DFT results

r2SCAN meta-GGA run on tetragonal CaGaRh (space group P4/nmm, tetragonal) finished: G = 36.4 GPa, E = 90.7 GPa, Poisson's coefficient ν = 0.25, crystal density = 5.60 g/cm^3, bulk modulus of elasticity = 57.1 GPa, elastic anisotropy (universal index) = 0.52
r2SCAN meta-GGA run on rhombohedral AlB6BiO18Sr6 (space group R-3, rhombohedral) finished: G = 45.8 GPa, E = 117 GPa, Poisson's coefficient ν = 0.28, crystal density = 4.68 g/cm^3, bulk modulus of elasticity = 87.4 GPa, elastic anisotropy (universal index) = 0.18
r2SCAN meta-GGA run on Mg3Rh2Ga4 (space group C2/m) finished: G = 44.0 GPa, E = 115 GPa, Poisson's coefficient ν = 0.31, crystal density = 6.28 g/cm^3, bulk modulus of elasticity = 99.1 GPa, elastic anisotropy (universal index) = 1.6
r2SCAN meta-GGA run on hexagonal Sb2SiTi6 (space group P-62m, hexagonal) finished: G = 65.2 GPa, E = 167 GPa, Poisson's coefficient ν = 0.28, crystal density = 5.80 g/cm^3, bulk modulus of elasticity = 126 GPa, elastic anisotropy (universal index) = 0.08
r2SCAN meta-GGA run on orthorhombic Al4CoY (space group Cmcm, orthorhombic) finished: G = 66.7 GPa, E = 164 GPa, Poisson's coefficient ν = 0.23, crystal density = 4.16 g/cm^3, bulk modulus of elasticity = 99.5 GPa, elastic anisotropy (universal index) = 0.27
r2SCAN meta-GGA run on monoclinic Ag2F6Sn (space group P2_1/c, monoclinic) finished: G = 5.6 GPa, E = 15.2 GPa, Poisson's coefficient ν = 0.36, crystal density = 5.00 g/cm^3, bulk modulus of elasticity = 17.6 GPa, elastic anisotropy (universal index) = 1.1
r2SCAN+U run on triclinic O24P6TiV5 (space group P1, triclinic) finished: G = 54.7 GPa, E = 147 GPa, Poisson's coefficient ν = 0.34, crystal density = 3.34 g/cm^3, bulk modulus of elasticity = 150 GPa, elastic anisotropy (universal index) = 0.22
r2SCAN meta-GGA run on FeZrSbO6 (space group P21/c) finished: G = 68 GPa, E = 174 GPa
r2SCAN meta-GGA run on tetragonal AlCoMgO4 (space group P4_122, tetragonal) finished: G = 96 GPa, E = 249 GPa
r2SCAN meta-GGA run on monoclinic Ca2In3Pt2Zn (space group Cm, monoclinic) finished: G = 26.2 GPa, E = 70.0 GPa, Poisson's coefficient ν = 0.34, crystal density = 8.39 g/cm^3, bulk modulus of elasticity = 68.9 GPa, elastic anisotropy (universal index) = 2.1
r2SCAN meta-GGA run on monoclinic MoV6 (space group C2/m, monoclinic) finished: G = 45.4 GPa, E = 124 GPa, Poisson's coefficient ν = 0.37, crystal density = 6.97 g/cm^3, bulk modulus of elasticity = 152 GPa, elastic anisotropy (universal index) = 1.5
r2SCAN+rVV10 run on triclinic ZnCO3·5H2O (space group P-1, triclinic) finished: G = 16 GPa, E = 40 GPa
r2SCAN meta-GGA run on ZrNiRhPt (space group Pmmm) finished: G = 108 GPa, E = 278 GPa, Poisson's coefficient ν = 0.29, crystal density = 12.5 g/cm^3, bulk modulus of elasticity = 216 GPa, elastic anisotropy (universal index) = 0.28
r2SCAN+U run on cubic Cu6O8Y (space group Fm-3m, cubic) finished: G = 45 GPa, E = 123 GPa
r2SCAN meta-GGA run on monoclinic B4Mn3W (space group P2_1/m, monoclinic) finished: G = 184 GPa, E = 443 GPa
DFT (PBEsol) run on orthorhombic Au3Ti (space group Pmmn, orthorhombic) finished: G = 57 GPa, E = 155 GPa
r2SCAN meta-GGA run on tetragonal GeHfMn (space group P4/nmm, tetragonal) finished: G = 81.3 GPa, E = 183 GPa, Poisson's coefficient ν = 0.12, crystal density = 10.1 g/cm^3, bulk modulus of elasticity = 81.1 GPa, elastic anisotropy (universal index) = 0.29
r2SCAN meta-GGA run on antiperovskite Ca3BiN (space group Pm-3m) finished: G = 51.8 GPa, E = 120 GPa, Poisson's coefficient ν = 0.16, crystal density = 4.89 g/cm^3, bulk modulus of elasticity = 59.4 GPa, elastic anisotropy (universal index) = 0.01
r2SCAN+rVV10 run on orthorhombic Al5Sb3Se3 (space group Pmm2, orthorhombic) finished: G = 21.8 GPa, E = 55.5 GPa, Poisson's coefficient ν = 0.27, crystal density = 3.98 g/cm^3, bulk modulus of elasticity = 39.9 GPa, elastic anisotropy (universal index) = 1.1
r2SCAN meta-GGA run on hexagonal GeLa2Ni2P (space group P-6m2, hexagonal) finished: G = 41.0 GPa, E = 109 GPa, Poisson's coefficient ν = 0.32, crystal density = 6.84 g/cm^3, bulk modulus of elasticity = 102 GPa, elastic anisotropy (universal index) = 0.15
r2SCAN+rVV10 run on orthorhombic Sb (space group Pmma, orthorhombic) finished: G = 22.0 GPa, E = 53.7 GPa, Poisson's coefficient ν = 0.22, crystal density = 6.78 g/cm^3, bulk modulus of elasticity = 29.5 GPa, elastic anisotropy (universal index) = 4.3; vs lab value: Sb (R-3m): Young's modulus 77.9 GPa (as-cast), Poisson's ratio 0.33 (293 K), bulk modulus 38.3 GPa (measurement temperature between 1 and 300 K); Sb (grey, R-3m): density 6.69 g/cm³; Sb (trigonal, R-3m): shear modulus 20 GPa
r2SCAN+U run on perovskite MnVO3 (space group Pnma) finished: G = 97.1 GPa, E = 250 GPa, Poisson's coefficient ν = 0.29, crystal density = 5.11 g/cm^3, bulk modulus of elasticity = 196 GPa, elastic anisotropy (universal index) = 0.15
r2SCAN meta-GGA run on triclinic La6O12Sn (space group P-1, triclinic) finished: G = 50.7 GPa, E = 134 GPa, Poisson's coefficient ν = 0.32, crystal density = 6.13 g/cm^3, bulk modulus of elasticity = 127 GPa, elastic anisotropy (universal index) = 0.26
r2SCAN+U run on tetragonal BaEuFe2O5 (space group P4/mmm, tetragonal) finished: G = 75.6 GPa, E = 193 GPa, Poisson's coefficient ν = 0.27, crystal density = 6.75 g/cm^3, bulk modulus of elasticity = 137 GPa, elastic anisotropy (universal index) = 0.66